First-principles data

Cu₃CdSi₄O₁₂ [Im-3, no. 204] / r2SCAN+U (remark: the magnetic order is undecided) / net magnetic moment μ: 0.15 Bohr magnetons per atom
Cs₃NaMn₂I₉ [P-3m1, no. 164] / r2SCAN+U+rVV10 / net magnetic moment μ: 0.60 Bohr magnetons per atom
YBiHfO₅ [P2₁2₁2₁, no. 19] / r2SCAN+rVV10 / net magnetic moment μ: 0.00 Bohr magnetons per atom
Ca₂ScMoO₆ [P2₁/c, no. 14] / r2SCAN+U / net magnetic moment μ: 0.10 Bohr magnetons per atom
Eu₂Mo₃O₁₂ [C2/c, no. 15] / r2SCAN meta-GGA (remark: the magnetic order is undecided) / net magnetic moment μ: 0.71 Bohr magnetons per atom
Mg₂Ga₂Se₃S₂ [P-3m1, no. 164] / HSE06+D3 / net magnetic moment μ: 0.00 Bohr magnetons per atom
Co₅CuTi₆ [Cmmm, no. 65] / DFT (PBEsol) / net magnetic moment μ: 0.24 Bohr magnetons per atom
garnet-type Mn₃Cr₂Ge₃O₁₂ / r2SCAN+U / net magnetic moment μ: 1.05 Bohr magnetons per atom [lab value: saturation moment per atom 0.51 μB (garnet, extrapolated to 0 K; not saturated at 60 kOe)]
CuFe₂O₂F₄ [P4₂nm, no. 102] / r2SCAN+U / net magnetic moment μ: 0.11 Bohr magnetons per atom
Mg13Fe [C2/m] / r2SCAN meta-GGA / net magnetic moment μ: 0.00 Bohr magnetons per atom
Rb4CaF5 [I4/m] / r2SCAN meta-GGA / net magnetic moment μ: 0.00 Bohr magnetons per atom
α-La₃Al₁₁ / r2SCAN meta-GGA / net magnetic moment μ: 0.00 Bohr magnetons per atom